tetragonal Ti₂Pd₂In (P4/mbm) was studied in DFT (PBE), where its unit cell volume equals 173.0 Å³ and its number of atoms in the cell equals 10.
Within DFT (PBEsol), trigonal Ga₃As₂Sb (P3m1) (remark: doubtful: two programs disagree under PBEsol) is found to have a unit cell volume (Z = 1) of 148.0 Å³ and a volume per atom of 24.67 Å³.
Within MACE-MPA-0 (machine-learned potential), orthorhombic TiMoRuCo (Pmmm) is found to have a unit cell volume of 56.03 Å³ and a number of atoms in the cell of 4.
Within DFT (PBEsol), α-WB (I41/amd) is found to have a unit cell volume (Z = 8) of 164.5 Å³ and a volume per atom of 10.28 Å³.
cubic Pt₇Ag (Fm3̄m) was studied in r2SCAN meta-GGA, where its unit cell volume (32 atoms) equals 493.4 Å³.
triclinic ScTeI₇ (P1̄) was studied in r2SCAN+rVV10, where its unit cell volume equals 2868 Å³ and its number of atoms in the cell equals 72.
monoclinic TiPd₁₅B₈ (Cm) was studied in r2SCAN meta-GGA, where its unit cell volume equals 613.9 Å³ and its number of atoms in the cell equals 48.
Within optB88-vdW, rhombohedral Mg₂Cd₃Te₅ (R3̄m) is found to have a unit cell volume (hexagonal axes) of 835.0 Å³, a number of formula units Z of 3 and a volume per atom of 27.83 Å³.
monoclinic Hf₄ZrSSe₉ (Cm) was studied in r2SCAN+D3(BJ), where its unit cell volume equals 747.6 Å³ and its number of formula units Z equals 2.
Within DFT-LDA, rhombohedral ScAu (R3̄m) is found to have a unit cell volume (hexagonal axes) of 109.6 Å³ and a number of formula units Z of 3.
MoRh2 (Cmcm) was studied in r2SCAN+rVV10, where its unit cell volume (Z = 4) equals 168.7 Å³.
orthorhombic HfCo₅ (Cmmm) was studied in DFT (PBEsol), where its unit cell volume equals 140.9 Å³ and its number of atoms in the cell equals 12.
Within r2SCAN meta-GGA, Ga2TiO5 (Cmcm) is found to have a unit cell volume of 357.0 Å³, a number of atoms in the cell of 32 and a volume per atom of 11.16 Å³.
Within SG4, orthorhombic Cu₂Al (Cmmm) is found to have a unit cell volume (Z = 4) of 148.2 Å³ and a volume per atom of 12.35 Å³.
Within r2SCAN meta-GGA, monoclinic Zr₂Ti₂C₃ (C2/m) is found to have a unit cell volume (14 atoms) of 187.6 Å³.
MgNiO2 (R-3m) was studied in r2SCAN meta-GGA, where its unit cell volume (hexagonal axes, 12 atoms) equals 109.9 Å³ and its volume per atom equals 9.160 Å³.
tetragonal Ba₂ScAsS₅O (I4mm) was studied in DFT (PBEsol), where its unit cell volume (20 atoms) equals 424.1 Å³.
Within r2SCAN meta-GGA, orthorhombic BeCu₂SiS₄ (Aem2) is found to have a unit cell volume of 532.0 Å³, a number of formula units Z of 4 and a volume per atom of 16.63 Å³.
Within r2SCAN+rVV10, CsLa2CuTeSe3 (Cmcm) is found to have a unit cell volume (32 atoms) of 1009 Å³.
Within DFT (PBE), orthorhombic Ti₂TaPd₃Si₃ (Amm2) is found to have a unit cell volume (18 atoms) of 272.5 Å³.
trigonal Sr₃SeTe₂ (P3̄m1) was studied in r2SCAN meta-GGA, where its unit cell volume (6 atoms) equals 211.9 Å³.
BC8 Si was studied in PET-OMat-S (machine-learned potential), where its unit cell volume equals 294.7 Å³ and its number of atoms in the cell equals 16.
tetragonal Mg₂TaPt₃ (P4/mmm) was studied in r2SCAN meta-GGA, where its unit cell volume (Z = 1) equals 94.33 Å³ and its volume per atom equals 15.72 Å³.
Within DFT-LDA, rhombohedral MgCd₂Zn₂O₅ (R3m) is found to have a unit cell volume (hexagonal axes) of 394.2 Å³ and a number of formula units Z of 3.